* Cs2TiW3O12 (space group R-3m), temperature: 1200: PET-MAD mean linear thermal expansion from 300 K to 1200 K in dynamics under a universal potential 6.8 10⁻⁶/K
* LuPtSn (space group #216), temperature: 1200: PET-MAD mean linear thermal expansion from 300 K to 1200 K in dynamics under a universal potential 13.3 10⁻⁶/K, largest less least expansion among the cell's axes, from 300 K to 1200 K, in dynamics under a universal potential 0.0 10⁻⁶/K